Cd2InPN4 in Pmn21, No. 31; DFT (PBEsol); min. optical phonon freq. at Γ (imag. as negative) 71.71 cm-1
BaAl4Ge2Si in P4/mmm, No. 123; SevenNet-l3i5 (machine-learned potential) (remark: doubtful: it relaxed to a cell whose proportions differ from the given one's by over 8%); min. optical phonon freq. at Γ (imag. as negative) 29.12 cm-1
C10H18Br2N4S2Sn in P-1, at 0.5 GPa; r2SCAN+D3(BJ); min. optical phonon freq. at Γ (imag. as negative) 40.47 cm-1
NbIrNiZn in I-4m2, No. 119; DFT (PBEsol); min. optical phonon freq. at Γ (imag. as negative) 158.4 cm-1
Ag5Al in P4/mmm, No. 123, at 3 GPa; EAM (force field); min. optical phonon freq. at Γ (imag. as negative) 57.87 cm-1
ordered In0.5Ga0.5P0.5Sb0.5 in P3m1, No. 156; HSE06 hybrid DFT; min. optical phonon freq. at Γ (imag. as negative) 49.29 cm-1
CaHP in Pnma, No. 62; DFT (PBEsol); min. optical phonon freq. at Γ (imag. as negative) 102.5 cm-1
MgCr2SnO6 in R3, No. 146; HSE06 hybrid DFT; min. optical phonon freq. at Γ (imag. as negative) 207.0 cm-1
K3RbBeAs2 in R3m, on the lattice of K3RbBeP2; r2SCAN+D3(BJ); min. optical phonon freq. at Γ (imag. as negative) 38.24 cm-1; mean high-frequency relative permittivity 4.226; zero-frequency electronic refractive index (directional average) 2.056
LaZrPd2Ge2 in P-3m1, No. 164; r2SCAN meta-GGA; min. optical phonon freq. at Γ (imag. as negative) -32.85 cm-1
SnTi2S2Se4 in C2, No. 5; r2SCAN+D3(BJ); min. optical phonon freq. at Γ (imag. as negative) 42.29 cm-1
HfRh2Cu in P4/mmm; PET-OMat-S (machine-learned potential); min. optical phonon freq. at Γ (imag. as negative) 117.0 cm-1